## Ni3 Pt4 [I4/mmm, #139], double counting: fixed, bands: r2scan, kelvin: 600
r²SCAN+DMFT at 600 K with a fixed double counting results
electronic heat capacity coefficient by DMFT: 42.7 mJ/(mol K²)